Calculated properties

Q: What does r2SCAN+U give for ZnMn3Fe2O8 (space group Imm2)?
A: The net moment is 5.00 μB/formula unit.

Q: What does r2SCAN+U give for Rb2KNi2F7 (space group I4/mmm)?
A: The net moment is 0.00 μB/formula unit.

Q: What does r²SCAN give for YAg7Al5 (space group Imm2)?
A: The net moment is 0.00 μB/formula unit.

Q: What does HSEsol give for Li3CeBi2 (space group P-3m1) (remark: other calculations of this phase find no net moment)?
A: The net moment is 1.00 μB/formula unit.